r2SCAN+rVV10 predicts that SnK<sub>8</sub>Sb<sub>4</sub> (Fd-3m) has a S<sub>vib</sub> at 50 K of 108 J/(mol K), a S<sub>vib</sub> at 100 K of 269 J/(mol K), a S<sub>vib</sub> at 200 K of 473 J/(mol K), a S<sub>vib</sub> at 298 K of 599 J/(mol K), a S<sub>vib</sub> at 600 K of 823 J/(mol K) and a S<sub>vib</sub> at 1000 K of 988 J/(mol K).

r2SCAN predicts that Cs2NaErF6 (Fm-3m) has a S<sub>vib</sub> at 50 K of 47 J/(mol K), a S<sub>vib</sub> at 100 K of 129 J/(mol K), a S<sub>vib</sub> at 200 K of 255 J/(mol K), a S<sub>vib</sub> at 298 K of 343 J/(mol K), a S<sub>vib</sub> at 600 K of 509 J/(mol K) and a S<sub>vib</sub> at 1000 K of 635 J/(mol K).

r2SCAN gives AuPt<sub>12</sub>Sb<sub>3</sub> (P4/mmm) a formation energy relative to the convex hull of 70 meV per atom, an atomization energy per atom of 5.08 eV per atom, a total DOS at the Fermi energy of 0.40 per eV per atom, a band value of the electronic specific heat coefficient of 15.0 mJ/(mol K²), a calculated density of 18.28 g cm⁻³ and a ΔE<sub>f</sub> with SOC of -0.093 eV per atom.

PBEsol+DMFT predicts that TaTi<sub>2</sub>Ge (Fm-3m) has an electronic specific heat coefficient of 7.888 mJ/(mol K²).

r2SCAN predicts that AlRu<sub>2</sub>Sc (P4/mmm) has a formation energy relative to the convex hull of 8 meV per atom, an atomization energy per atom of 5.68 eV per atom, a total DOS at the Fermi energy of 0.87 per eV per atom, a band value of the electronic specific heat coefficient of 8.20 mJ/(mol K²) and a calculated density of 7.72 g cm⁻³.

PBEsol+DMFT predicts that Mo<sub>5</sub>Mn<sub>4</sub>V (P4/mmm) has an electronic specific heat coefficient of 63.83 mJ/(mol K²).

r2SCAN predicts that ZnRu<sub>2</sub>Sc<sub>3</sub> (P4/mmm) has a formation energy relative to the convex hull of 1 meV per atom, an atomization energy per atom of 4.93 eV per atom, a total DOS at the Fermi energy of 0.63 per eV per atom, a band value of the electronic specific heat coefficient of 8.88 mJ/(mol K²) and a calculated density of 6.52 g cm⁻³.

r2SCAN gives AgCu3S3 (R-3) a formation energy relative to the convex hull of 66 meV per atom, an atomization energy per atom of 3.53 eV per atom, a total DOS at the Fermi energy of 0.77 per eV per atom, a band value of the electronic specific heat coefficient of 12.67 mJ/(mol K²) and a calculated density of 5.49 g cm⁻³.

r2SCAN gives Mo<sub>3</sub>Ti<sub>5</sub> (Pmm2) a formation energy relative to the convex hull of 60 meV per atom, an atomization energy per atom of 5.07 eV per atom, a total DOS at the Fermi energy of 1.42 per eV per atom, a band value of the electronic specific heat coefficient of 26.72 mJ/(mol K²) and a calculated density of 6.69 g cm⁻³.

r2SCAN gives CoW<sub>4</sub>Hf<sub>9</sub> (P6<sub>3</sub>/mmc) a formation energy relative to the convex hull of 16 meV per atom, an atomization energy per atom of 6.82 eV per atom, a total DOS at the Fermi energy of 0.93 per eV per atom, a band value of the electronic specific heat coefficient of 30.7 mJ/(mol K²), a calculated density of 14.52 g cm⁻³ and a ΔE<sub>f</sub> with SOC of -0.114 eV per atom.

r2SCAN gives Ga<sub>5</sub>CuSc<sub>6</sub> (Cmmm) a formation energy relative to the convex hull of 43 meV per atom, an atomization energy per atom of 4.11 eV per atom, a total DOS at the Fermi energy of 0.53 per eV per atom, a band value of the electronic specific heat coefficient of 14.9 mJ/(mol K²) and a calculated density of 5.13 g cm⁻³.

r2SCAN predicts that TiSb<sub>2</sub> (I4/mcm) has a S<sub>vib</sub> at 50 K of 11.4 J/(mol K), a S<sub>vib</sub> at 100 K of 37.5 J/(mol K), a S<sub>vib</sub> at 200 K of 78.9 J/(mol K), a S<sub>vib</sub> at 298 K of 106.8 J/(mol K), a S<sub>vib</sub> at 600 K of 157.5 J/(mol K) and a S<sub>vib</sub> at 1000 K of 195.3 J/(mol K).

PBEsol+DMFT predicts that V<sub>2</sub>Ta<sub>2</sub>Si<sub>4</sub>As<sub>3</sub>P (I4mm) has an electronic specific heat coefficient of 8.21 mJ/(mol K²).

PET-MAD, harmonic, on a structure that the potential relaxed and DFT didn't gives Pd<sub>3</sub>RuP<sub>5</sub> (Pc) an edge ratio ν<sub>high</sub>/ν<sub>low</sub> of the lowest-lying vibrational band gap predicted by an ML potential (1 for a gapless spectrum) of 1, a ZPE (MLIP) of 44.4 meV per atom and a vibrational entropy at 298 K from a machine-learning potential of 243.9 J/(mol K).

r2SCAN predicts that Ca3LaTl4 (R-3m) has a formation energy relative to the convex hull of 1 meV per atom, an atomization energy per atom of 2.85 eV per atom, a total DOS at the Fermi energy of 0.63 per eV per atom, a band value of the electronic specific heat coefficient of 11.92 mJ/(mol K²), a calculated density of 7.56 g cm⁻³ and a ΔE<sub>f</sub> with SOC of -0.595 eV per atom.

r2SCAN predicts that PbCa<sub>3</sub>F<sub>8</sub> (Pm-3m) has an average linear thermal expansion coefficient at room temperature of 17.57 ppm/K, a Grüneisen coefficient at a temperature of 300 K of 1.788, a molar heat capacity at constant pressure and 300 K of 274.8 J/(mol K) and a S_298.15 of 307.7 J/(mol K).

r2SCAN predicts that SnSrTeO<sub>6</sub> (P312) has a heat capacity at constant volume (50 K) of 29.7 J/(mol K), a heat capacity at constant volume (100 K) of 70.2 J/(mol K), a heat capacity at constant volume (200 K) of 130.5 J/(mol K), a heat capacity at constant volume (298 K) of 166.5 J/(mol K), a heat capacity at constant volume (600 K) of 206.1 J/(mol K) and a heat capacity at constant volume (1000 K) of 217.8 J/(mol K).

PBEsol+DMFT predicts that the (1 0 0) facet of Fe<sub>2</sub>GdB<sub>2</sub> (I4/mmm) (5.4 Å thick film) has an electronic specific heat coefficient of 38.375 mJ/(mol K²).

r2SCAN predicts that AlZn<sub>4</sub>La<sub>2</sub>Ge<sub>3</sub> (P-4m2) has a formation energy relative to the convex hull of 36 meV per atom, an atomization energy per atom of 3.41 eV per atom, a total DOS at the Fermi energy of 0.25 per eV per atom, a band value of the electronic specific heat coefficient of 6.0 mJ/(mol K²) and a calculated density of 6.61 g cm⁻³.

PBEsol+DMFT gives HfMo2N2 (Immm) an electronic specific heat coefficient of 6.920 mJ/(mol K²).

r2SCAN predicts that TiZr<sub>2</sub>As<sub>2</sub> (P4/mbm) has a formation energy relative to the convex hull of 109 meV per atom, an atomization energy per atom of 5.44 eV per atom, a total DOS at the Fermi energy of 0.36 per eV per atom, a band value of the electronic specific heat coefficient of 4.25 mJ/(mol K²) and a calculated density of 6.88 g cm⁻³.

r2SCAN predicts that NbZrO<sub>4</sub>F (P222<sub>1</sub>) has a heat capacity at constant volume (50 K) of 21.7 J/(mol K), a heat capacity at constant volume (100 K) of 60.2 J/(mol K), a heat capacity at constant volume (200 K) of 109.9 J/(mol K), a heat capacity at constant volume (298 K) of 134.4 J/(mol K), a heat capacity at constant volume (600 K) of 161.7 J/(mol K) and a heat capacity at constant volume (1000 K) of 169.4 J/(mol K).

r2SCAN gives PtNdSi (I4<sub>1</sub>md) (remark: 4f levels left out) a formation energy relative to the convex hull of 0.0 meV per atom, a total DOS at the Fermi energy of 0.66 per eV per atom, a band value of the electronic specific heat coefficient of 4.71 mJ/(mol K²), a calculated density of 9.53 g cm⁻³ and a ΔE<sub>f</sub> with SOC of -1.225 eV per atom.

r2SCAN gives Sr2WN3 (C2/c) a formation energy relative to the convex hull of 78 meV per atom, an atomization energy per atom of 5.36 eV per atom, a total DOS at the Fermi energy of 0.25 per eV per atom, a band value of the electronic specific heat coefficient of 3.48 mJ/(mol K²), a calculated density of 6.71 g cm⁻³ and a ΔE<sub>f</sub> with SOC of -1.034 eV per atom.